| formula | space group | theory | pressure coefficient dω/dp of the highest optical phonon [cm-1/GPa] | γi of the highest-frequency mode | lowest Grüneisen parameter among modes from 50 cm-1 upward | bulk modulus [GPa] |
|---|---|---|---|---|---|---|
| neodymium antimonide Nd₄Sb₃ | I4̄3d | r²SCAN+rVV10 | 3.9 | 1.70 | 0.4 | 66 |